formula	symmetry	theory	result
VWGe2Si2	Cmmm	PET-OMat-S (machine-learned potential)	unit cell volume 170.6 Å³; number of formula units Z 2; volume per atom 14.22 Å³
PbSi4C7	P-6	PBE+D3(BJ)	unit cell volume (Z = 1) 161.0 Å³
MAB phase manganese aluminum boride	-	r²SCAN	volume of the unit cell 96.20 Å³; number of formula units Z 2
BaCaSn2O6	P4/mmm	GGA-PBEsol	cell volume 135.1 Å³; number of formula units Z 1
barium metal-I	-	GGA-PBE	cell volume 127.1 Å³; number of atoms in the cell 2
Ca2LaAlN	P4/mmm	rev-vdW-DF2	volume of the conventional unit cell 122.9 Å³; number of formula units Z 1; volume per atom 24.58 Å³
MgCo2Mn2O8	Imm2	r2SCAN+U	conventional cell volume (26 atoms) 264.7 Å³
C3H10Mn2N2Se2	Cmc21	r2SCAN+rVV10	unit cell volume 873.2 Å³; number of atoms in the cell 76
FePt4Ni3	P4mm	GGA-PBEsol	volume of the conventional unit cell 104.1 Å³; number of formula units Z 1
Mo2RuNi	Cmmm	LDA	unit-cell volume (Z = 2) 106.9 Å³
rutile stannic oxide	P42/mnm	MACE-MPA-0 (machine-learned potential)	unit-cell volume 75.20 Å³; number of atoms in the cell 6
BaSrAu	P2/m	r²SCAN	unit cell volume 278.8 Å³; number of formula units Z 2